Computed values

| formula | space group | method | r2SCAN superconducting critical temperature from the anisotropic Eliashberg equations [K] |
|---|---|---|---|
| tetragonal CuAl3 intermetallic | P4/mmm | anisotropic Eliashberg theory in r²SCAN | 0.0 |
| cubic ErTl intermetallic | Pm-3m | anisotropic Eliashberg theory in r²SCAN | 0.6 |